First-principles data

We ran r2SCAN+rVV10 on Bi8Te7 [No. 12] and found that its formation energy is -0.20 eV per atom.

When Al_{Ti} in Sr2Ti3O8 [No. 12] is calculated with r2SCAN, against HSE06's band edges, the defect's donor level, below the conduction-band bottom is 3.32 eV, the defect's deepest level, from the nearer band edge is 1.17 eV and the dopant acceptor level above the valence-band top is 1.17 eV.

When LaRu2In2B [No. 123] is calculated with r2SCAN (remark: metallic, and in good metals electrons carry most of the heat), the electronic thermal conductivity by Wiedemann Franz at 300 K is 20 W/(m K), the bulk over shear modulus is 1.55, the longitudinal sound speed is 5.32 km/s, the transverse sound speed is 3.13 km/s, the mean sound speed is 3.47 km/s, the Debye temperature is 389 K and the minimum lattice thermal conductivity is 0.91 W/(m K).

When the Va_{O}–Va_{Al} pair in corundum (Al2O3) is calculated with HSE06, the net spin moment (charge +1) is 2 μB.